Cs4KCuO2S [P4/mmm]; r2SCAN meta-GGA; electron band mass 0.57 m₀
monoclinic zirconium oxide, N<sub>O</sub>-Ge<sub>Zr</sub>; r2SCAN meta-GGA (remark: Ge_Zr–N_O(+5) has rearranged away from the named sites); (+4/+5) transition level above the valence band 0.10 eV
NbNi3 [Pm-3n]; DFT (PBEsol) (remark: doubtful: the cell is unstable against strain in DFT); elastic stiffness c11 404.5 GPa; elastic stiffness c12 136.8 GPa; elastic stiffness c44 -29.57 GPa
YScCu<sub>4</sub> [F-43m]; r2SCAN meta-GGA; Y 4d projected DOS at the Fermi level (states/eV per Y atom) 1.24; Sc 3d projected DOS at the Fermi level (states/eV per Sc atom) 1.45; Cu 3d projected DOS at the Fermi level (states/eV per Cu atom) 0.18
wurtzite GaN [P63mc], interstitial Fe; r²SCAN with HSE06 band edges; number of unpaired spins in charge state +3 5; number of unpaired spins in charge state +2 4; number of unpaired spins in charge state +1 3; number of unpaired spins in charge state 0 2
Gd4VO4Se4 [C2/m]; r2SCAN meta-GGA; local magnetic moment on V 0.77 Bohr magnetons
MgRh<sub>4</sub>CuGa<sub>2</sub> [P4/mmm]; r2SCAN meta-GGA; B<sub>0</sub> 193 GPa
bcc W(110) with a Pt(110) overlayer; r²SCAN+rVV10; W<sub>sep</sub> 5.53 J/m²; shortest distance across the interface 2.56 Å; Φ(Pt) − Φ(W) 0.510 eV
zirconium diarsenide (ZrAs<sub>2</sub>) [Pnma], hole-type charge carriers; r²SCAN with spin–orbit coupling (remark: The undoped crystal's own electrons and holes change the coefficient by 10 μV/K or more up to 10²⁰ per cm³ at 300 K, up to 10²¹ at 600 K and up to 10²¹ at 900 K, and the second set's often at heavier doping and lower temperature too. Those values, of which some even have their sign reversed, hang on the overlap, and on giving electrons and holes the same relaxation time. r2SCAN can close a real gap. HSE06 gives these bands no gap); Seebeck coefficient at 300 K and a carrier concentration of 1e+18 cm⁻³ -14 μV K⁻¹; Seebeck coefficient at 300 K and a carrier concentration of 1e+19 cm⁻³ -14 μV K⁻¹; Seebeck coefficient at 300 K and a carrier concentration of 1e+20 cm⁻³ -11 μV K⁻¹; Seebeck coefficient at 300 K and a carrier concentration of 1e+21 cm⁻³ 21 μV K⁻¹
Hf<sub>6</sub>PdTe<sub>2</sub> [P-62m]; r2SCAN meta-GGA; hafnium 5d occupation number per atom 3.2; barycentre of the filled part of the Hf 5d band referenced to the Fermi energy -2.25 eV; palladium 4d occupation number per atom 9.0; barycentre of the filled part of the Pd 4d band referenced to the Fermi energy -4.62 eV; tellurium 5s occupation number per atom 1.5; barycentre of the filled part of the Te 5s band referenced to the Fermi energy -13.63 eV
VCoNiRh [Pmmm]; r²SCAN with spin–orbit coupling; spin magnetization μ₀M 0.21 T
La<sub>2</sub>YIr<sub>4</sub>Ge<sub>3</sub> [P-4m2]; r2SCAN meta-GGA; electronic density of states at the Fermi level N(E<sub>F</sub>) 0.46 per eV per atom
CaY<sub>2</sub>GaO [P4/mmm]; r2SCAN meta-GGA; B<sub>0</sub> 80 GPa
Zr<sub>13</sub>Rh<sub>2</sub> [P-1]; r2SCAN meta-GGA; calculated band gap E<sub>g</sub> 0.00 eV
IGZO (ZnInGaO<sub>4</sub>) [R3m], Au<sub>i</sub>; HSE06 hybrid DFT (remark: further charges may be stable); (+1/+3) transition level above the valence band 0.83 eV; (+1/+3) transition level below the conduction band 2.20 eV; (0/+1) donor level above the valence band 3.00 eV; (0/+1) donor level below the conduction band 0.03 eV
AgRu(PO<sub>4</sub>)<sub>2</sub> [C2/m]; r2SCAN meta-GGA; electric field gradient (EFG) V<sub>zz</sub> at silver nuclei -2.85 ×10²¹ V/m²; η<sub>Q</sub>(Ag) 0.41; electric field gradient (EFG) V<sub>zz</sub> at ruthenium nuclei -7.30 ×10²¹ V/m²; η<sub>Q</sub>(Ru) 0.84; size of the Ru NMR quadrupolar coupling C<sub>Q</sub> 81.2 MHz; highest NQR transition frequency for Ru 22.1 MHz
Rh<sub>3</sub>In [P6<sub>3</sub>/mmc]; SevenNet-0 (machine-learned potential); heat of formation -0.17 eV/atom
GeB<sub>4</sub>Se<sub>4</sub> (110) [I-4]; r²SCAN+rVV10; specific surface energy 0.81 J/m²
Cs2Sn2Ge2O7 [P-3m1]; r2SCAN meta-GGA; nearest-neighbour Ge–O distance 1.75 Å; nearest-neighbour Sn–O distance 2.10 Å; nearest-neighbour Cs–O distance 3.14 Å
Sr<sub>3</sub>Ag<sub>4</sub>Al<sub>2</sub> [C2/m]; r2SCAN meta-GGA; L* value 84; redness (a*) -4; b* 1; CIE 1976 a,b chroma 4
ReO3-type scandium(III) fluoride, Ti<sub>Sc</sub>, under the most favorable growth conditions for the defect; r²SCAN with HSE06 band edges; formation energy in the +1 charge state with the Fermi level at the valence band maximum -5.46 eV; formation energy in the 0 charge state with the Fermi level at the valence band maximum 0.15 eV; formation energy in the -1 charge state with the Fermi level at the valence band maximum 7.84 eV
orthorhombic SrZrO<sub>3</sub>(010) with an Al(100) overlayer, lattice match 3; r²SCAN+rVV10; shortest distance across the interface 1.85 Å; interfacial dipole 1.87 eV
a-La<sub>2</sub>O<sub>3</sub>-SiO<sub>2</sub>-Al<sub>2</sub>O<sub>3</sub> (41.3 mol% SiO<sub>2</sub> and 16.7 mol% Al<sub>2</sub>O<sub>3</sub>, balance La<sub>2</sub>O<sub>3</sub>); r2SCAN meta-GGA (remark: a learned potential made the glass); static dielectric constant ε<sub>0</sub> 15.231
weberite-type Y<sub>3</sub>TaO<sub>7</sub> [C222<sub>1</sub>]; HSE06 hybrid DFT; calculated band gap E<sub>g</sub> 5.18 eV